Simulation summary

r2SCAN meta-GGA gives the lanthanum silver gallium germanide LaAg2GaGe (space group P4/nmm) a volume of the conventional unit cell (10 atoms) of 210.5 Å³ and a volume per atom of 21.05 Å³.
DFT (PBEsol) gives GaPb (space group P63/mmc) a unit cell volume (Z = 2) of 103.8 Å³.